With r2SCAN meta-GGA, we obtain for PbSn$_4$ in I4/m, no. 87 a lowest optical phonon at the zone centre (negative if imaginary) of 41.44 cm⁻¹. With SevenNet-0 (machine-learned potential), we obtain for Ge2BiSbSe5 in Cm (-0.5% uniaxial strain along [100]) a lowest optical phonon at the zone centre (negative if imaginary) of -77.58 cm⁻¹. With SevenNet-0 (machine-learned potential), we obtain for iron chromium sulfide in C2/m, no. 12 (-2.4% (001) biaxial strain) a lowest optical phonon at the zone centre (negative if imaginary) of 90.85 cm⁻¹. Calculations on BeSnSeTe in P6$_3$mc, no. 186 with BEEF-vdW yield a lowest optical phonon at the zone centre (negative if imaginary) of 10.14 cm⁻¹.